First-principles data

compound  space group  functional  result
Sr2CuP2  C2/m, monoclinic  DFT (r2SCAN)  energy above hull 59 meV/atom; cohesive energy 3.87 eV/atom; states at Fermi level 0.03 per eV per atom; unenhanced Sommerfeld coefficient 0.30 mJ/(mol K²); density 4.35 g/cm³
Ca3CuGa3Sn2  P-62m  DFT (r2SCAN)  energy above hull 94 meV/atom; cohesive energy 3.28 eV/atom; states at Fermi level 0.23 per eV per atom; unenhanced Sommerfeld coefficient 4.95 mJ/(mol K²); density 5.14 g/cm³; formation energy with spin-orbit coupling -0.478 eV/atom
Y8RhAg2  C2/m, monoclinic  DFT (r2SCAN)  energy above hull 43 meV/atom; cohesive energy 4.28 eV/atom; states at Fermi level 0.68 per eV per atom; unenhanced Sommerfeld coefficient 17.7 mJ/(mol K²); density 5.71 g/cm³
CoRh2InB  P4/mmm  DFT (r2SCAN)  energy above hull 68 meV/atom; cohesive energy 5.15 eV/atom; states at Fermi level 0.38 per eV per atom; unenhanced Sommerfeld coefficient 4.50 mJ/(mol K²); density 9.76 g/cm³
HfVTe4  C2/m, monoclinic  r²SCAN+rVV10  energy above hull 71 meV/atom; cohesive energy 4.30 eV/atom; states at Fermi level 0.40 per eV per atom; unenhanced Sommerfeld coefficient 5.64 mJ/(mol K²); density 7.21 g/cm³; formation energy with spin-orbit coupling -0.696 eV/atom
Ta5V  Cmcm, orthorhombic  DFT (r2SCAN)  energy above hull 77 meV/atom; cohesive energy 7.37 eV/atom; states at Fermi level 0.49 per eV per atom; unenhanced Sommerfeld coefficient 6.90 mJ/(mol K²); density 15 g/cm³; formation energy with spin-orbit coupling 0.030 eV/atom
Au4Bi  Imma, orthorhombic  DFT (r2SCAN)  energy above hull 86 meV/atom; cohesive energy 3.11 eV/atom; states at Fermi level 0.29 per eV per atom; unenhanced Sommerfeld coefficient 3.45 mJ/(mol K²); density 16.44 g/cm³; formation energy with spin-orbit coupling 0.135 eV/atom
Ti4Rh3  R-3, rhombohedral  DFT (r2SCAN)  energy above hull 37 meV/atom; cohesive energy 5.72 eV/atom; states at Fermi level 0.90 per eV per atom; unenhanced Sommerfeld coefficient 14.77 mJ/(mol K²); density 8.01 g/cm³